LaSc4Zn5 (space group P4/mmm, no. 123) by r2SCAN -> mean atoms-in-molecules (AIM) charge on La 0.99 e, mean atoms-in-molecules (AIM) charge on Sc 1.45 e, mean atoms-in-molecules (AIM) charge on Zn -1.35 e
Ca2AgAl7 (space group P-4m2) by r2SCAN -> g(EF) 0.22 per eV per atom
Co2AgCu (space group Pmma) by PBEsol -> total magnetic moment per atom 0.8 μB per atom
C2H8ZnN2O4Te2 (space group P2_1/c, no. 14), at 8 GPa by B3PW91 -> calculated minimum vertical band gap 3.310 eV
CrIrBe4 (space group F-43m, no. 216) by r2SCAN -> net magnetization 0.61 T, electron spin polarisation at εF 98 %
Zr3PtPd2Zn3 (space group P-62m, no. 189), (10-10) face, 12.3 Å film by PBEsol -> average DOS within approximately ±0.2 eV of the Fermi level 0.785 states/eV per atom
InAsS3 (space group Pnma, no. 62) by r²SCAN+rVV10 -> energy above the convex hull 43 meV per atom, atomization energy per atom 3.42 eV per atom, D_calc 4.11 g/cm^3
CdCo(AsO4)(OH) (space group Pnma, no. 62) by r²SCAN+U -> average on-site force constant of Cd 123 N/m, average on-site force constant of Co 209 N/m, average on-site force constant of H 253 N/m, average on-site force constant of As 742 N/m, average on-site force constant of O 274 N/m